Computed values

NbCuS<sub>2</sub> [P6<sub>3</sub>/mmc] | DFT-r2SCAN | unit cell volume 143.7 Å³ | number of formula units Z 2
Sn<sub>2</sub>Cu<sub>2</sub>PtNiSc<sub>2</sub> [P-4m2] | LAK | unit cell volume 135.6 Å³ | number of formula units Z 1 | volume per atom 16.94 Å³
Al<sub>2</sub>Zr<sub>8</sub>C<sub>3</sub>N<sub>3</sub> [P-3m1] | DFT-PBE (remark: doubtful) | unit cell volume 235.0 Å³ | number of formula units Z 1
Al<sub>5</sub>Ga<sub>4</sub>Zn [P2/m] | PET-OMat-S (machine-learned potential) | unit cell volume 172.1 Å³ | number of formula units Z 1 | volume per atom 17.21 Å³
LaBeGeH [P3m1] | DFT-HSE06 | unit cell volume 63.00 Å³ | number of atoms in the cell 4
Ga<sub>2</sub>Pt<sub>4</sub>CaSr<sub>3</sub> [C2] | MACE-MPA-0 (machine-learned potential) | unit cell volume 470.1 Å³ | number of formula units Z 2
Os<sub>6</sub>U<sub>2</sub>B [Fm-3m] | DFT-r2SCAN | unit cell volume (Z = 4) 544.3 Å³ | volume per atom 15.12 Å³
Pd<sub>6</sub>CsS<sub>3</sub> [Cmmm] | DFT-r2SCAN | unit cell volume (40 atoms) 872.0 Å³